## monoclinic W₇Ru [C2/m, #12]
r2SCAN results
unit cell volume (16 atoms): 250.5 Å³

## monoclinic ordered Cd₀.₂Hg₀.₈Se₀.₂S₀.₂Te₀.₆ [Pm, #6]
PBEsol results
unit cell volume: 629.6 Å³
number of atoms in the cell: 20
volume per atom: 31.48 Å³

## TlSrF3 [Pm-3m]
HSE06 results
remark: doubtful: two programs disagree under PBEsol
cell volume: 107.1 Å³
number of formula units Z: 1

## trigonal In₂GaAs₂Sb [P-3m1, #164]
PBEsol results
volume of the unit cell: 136.7 Å³
number of atoms in the cell: 6
volume per atom: 22.79 Å³

## CaCo2Si2 [I4/mmm]
r2SCAN results
unit cell volume (Z = 2): 147.7 Å³

## triclinic CH₃N₃O₂Se [P-1, #2]
PET-MAD-S 1.6+D3(BJ) (machine-learned potential) results
unit-cell volume (20 atoms): 234.6 Å³
volume per atom: 11.73 Å³

## Fr3ScF6 [Fm-3m]
r2SCAN results
unit cell volume: 937.6 Å³
number of formula units Z: 4
volume per atom: 23.44 Å³

## trigonal Hf₆CO [P-31c, #163]
r2SCAN results
conventional cell volume (16 atoms): 281.9 Å³
volume per atom: 17.62 Å³

## sulvanite Cu₃NbTe₄
r2SCAN+rVV10 results
unit-cell volume (8 atoms): 205.9 Å³

## MgMnRh2 [P4/mmm]
r2SCAN results
volume of the conventional unit cell: 56.76 Å³
number of formula units Z: 1
volume per atom: 14.19 Å³

## orthorhombic CrRu₃B₈ [Pmm2, #25]
PBEsol results
cell volume V (12 atoms): 103.1 Å³

## perovskite RbCuF₃ [I4/mcm, #140]
PBEsol results
conventional cell volume (Z = 4): 275.4 Å³

## Ba2CrSbO6 [Fm-3m]
HSE06 results
volume of the unit cell: 519.5 Å³
number of atoms in the cell: 40
volume per atom: 12.99 Å³

## B2 AuMg
PET-MAD-S 1.6 (machine-learned potential) results
volume of the unit cell (2 atoms): 35.24 Å³

## ScSe [P63/mmc]
r2SCAN results
volume of the unit cell: 163.0 Å³
number of atoms in the cell: 8

## MnO2 [R-3m]
r2SCAN+U+rVV10 results
volume of the conventional unit cell (hexagonal axes, 18 atoms): 187.9 Å³
volume per atom: 10.44 Å³

## tetragonal ordered InAs₀.₅Sb₀.₅ [P-4m2, #115]
PET-OMAD-S+D3(BJ) (machine-learned potential) results
unit cell volume: 121.1 Å³
number of atoms in the cell: 4
volume per atom: 30.28 Å³

## rhombohedral CsPrSe₂ [R-3m, #166]
r2SCAN+rVV10 results
unit-cell volume (hexagonal axes): 417.0 Å³
number of formula units Z: 3

## monoclinic Sr₂BrClI₂ [Cm, #8]
r2SCAN+rVV10 results
cell volume: 483.3 Å³
number of formula units Z: 2

## tetragonal Co₅SiP₂ [P4/nmm, #129]
r2SCAN+rVV10 results
volume of the conventional unit cell: 174.1 Å³
number of atoms in the cell: 16

## tetragonal ThUF₉ [P422, #89]
r2SCAN+U results
unit-cell volume: 138.3 Å³
number of formula units Z: 1

## rhombohedral GaBPAs [R3m, #160]
r2SCAN results
volume of the conventional unit cell (hexagonal axes, Z = 3): 203.5 Å³

## rhombohedral SrRh₁₂B₆ [R-3m, #166]
r2SCAN results
volume of the conventional unit cell (hexagonal axes): 722.2 Å³
number of formula units Z: 3

## monoclinic Tl₃VCl₇ [Cm, #8]
r2SCAN+U+rVV10 results
cell volume V: 612.0 Å³
number of formula units Z: 2

## Ga5Bi2AsSb2 [I-4m2]
PET-OMat-S (machine-learned potential) results
conventional cell volume (Z = 2): 602.8 Å³

## tetragonal MgB₂C₂ [I4/mcm, #140]
LDA results
unit cell volume: 175.2 Å³
number of formula units Z: 4

## rhombohedral BaSnS₃ [R-3c, #167]
PBEsol results
unit cell volume (hexagonal axes, Z = 6): 743.3 Å³

## Ir3CuCo2Al6 [P-3m1]
PBE results
cell volume (Z = 1): 157.0 Å³
volume per atom: 13.09 Å³

## tetragonal BaTiO₂S [P4/mmm, #123]
r2SCAN results
unit cell volume: 80.85 Å³
number of formula units Z: 1
volume per atom: 16.17 Å³

## trigonal BaMnUO₆ [P312, #149]
r2SCAN+U results
unit cell volume (9 atoms): 142.3 Å³

## trigonal Ga₃PAsSb [P3m1, #156]
PBE results
unit-cell volume: 148.7 Å³
number of atoms in the cell: 6
volume per atom: 24.79 Å³

## hexagonal PrPt₃Cu₂ [P6/mmm, #191]
r2SCAN results
unit-cell volume (6 atoms): 103.0 Å³
volume per atom: 17.17 Å³